DFT results

formula  symmetry  functional  calculated direct band gap with SOC [eV]
IrTe2Br  R3m  r²SCAN+rVV10  1.10
SnPbRb₂Cl₆  No. 14  r²SCAN+rVV10  1.56
PbPtH2F8  C2/m  r²SCAN+rVV10  2.79
ZrK₂TeS₂  No. 63  r²SCAN+rVV10  1.22
LiBiSe2  R-3m  r²SCAN  0.68
WSc₂H₆  No. 225  r²SCAN  1.02